DFT results

Calculations on CuPt-type InGaP2 with DFT-PBEsol yield a unit-cell volume (hexagonal axes) of 272.4 Å³ and a number of formula units Z of 3.

With Stillinger-Weber (force field), we obtain for ordered Cd0.8Hg0.2Se0.4Te0.6 in Imm2 a unit cell volume of 626.3 Å³ and a number of atoms in the cell of 20.

Calculations on Y26Ni5Co9Si13I25 in R3 with DFT (r2SCAN) yield a cell volume (hexagonal axes, Z = 3) of 6526 Å³.

Calculations on Sc7HfB16 in P6/mmm with DFT (r2SCAN) yield a cell volume of 240.5 Å³ and a number of formula units Z of 1.

With DFT (r2SCAN), we obtain for Zr3BN5 in P2_1/c a cell volume (Z = 4) of 442.8 Å³.

With DFT-PBEsol, we obtain for K2CeAg2S4 in C2/m a unit cell volume of 425.5 Å³ and a number of formula units Z of 2.

With PET-MAD-S 1.6 (machine-learned potential), we obtain for Lu2Pt in Pnma a unit cell volume (Z = 4) of 270.8 Å³.

Calculations on ErRuIr in Imma with DFT (r2SCAN) yield a unit cell volume (12 atoms) of 208.7 Å³.